Simulation summary

BaCaGa4O8 (#44), neutral gallium vacancy defect (VGa), Ga-rich
functional: DFT-r2SCAN
formation energy of the unrelaxed defect: 10.19 eV
net magnetic moment change Δμ: 1 Bohr magnetons

SrIrO4 (#15), neutral iridium vacancy defect (VIr), Ir-rich
functional: DFT-r2SCAN
formation energy of the unrelaxed defect: 10.92 eV
net magnetic moment change Δμ: 1 Bohr magnetons

TaNb2O6 (#136), neutral oxygen vacancy defect (VO), site 8j at 0.3 0.3 0.34, O-rich
functional: DFT-r2SCAN
formation energy of the unrelaxed defect: 6.33 eV
net magnetic moment change Δμ: 0.0 Bohr magnetons

BaBiO(BO3) (Pnma), neutral B vacancy, B-rich
functional: DFT-r2SCAN
formation energy of the unrelaxed defect: 10.86 eV
net magnetic moment change Δμ: 1 Bohr magnetons

CsAgNpS3 (#63), neutral silver vacancy defect (VAg), Ag-rich
functional: r2SCAN+rVV10
formation energy of the unrelaxed defect: 1.49 eV
net magnetic moment change Δμ: -1 Bohr magnetons

Ca3Ni4Ga4 (I-43m), neutral Ga vacancy, Ga-rich
functional: DFT-r2SCAN
formation energy of the unrelaxed defect: 2.59 eV
net magnetic moment change Δμ: 0.0 Bohr magnetons

Cr4As3 (#8), neutral chromium vacancy defect (VCr), site 2a at 0.35 0 0.04, Cr-rich
functional: DFT-r2SCAN
formation energy of the unrelaxed defect: 0.50 eV
net magnetic moment change Δμ: 4 Bohr magnetons

Sr2BN2F (Pnma), neutral F vacancy, F-rich
functional: DFT-r2SCAN
formation energy of the unrelaxed defect: 6.82 eV
net magnetic moment change Δμ: 1 Bohr magnetons

Cu3(AsO4)2 (#2), neutral arsenic vacancy defect (VAs), As-rich
functional: DFT-r2SCAN
formation energy of the unrelaxed defect: 11.12 eV
net magnetic moment change Δμ: 1 Bohr magnetons

CaO3 (#41), neutral calcium vacancy defect (VCa), Ca-rich
functional: DFT-r2SCAN
formation energy of the unrelaxed defect: 9.15 eV
net magnetic moment change Δμ: 2 Bohr magnetons

B2 PdCu, neutral palladium vacancy defect (VPd), Pd-rich
functional: DFT-r2SCAN
formation energy of the unrelaxed defect: 1.58 eV
net magnetic moment change Δμ: 0.0 Bohr magnetons

Ba2SrCu3F14 (#15), neutral fluorine vacancy defect (VF), site 8f at 0.25 0.45 0.43, F-rich
functional: DFT-r2SCAN
formation energy of the unrelaxed defect: 3.00 eV
net magnetic moment change Δμ: 1 Bohr magnetons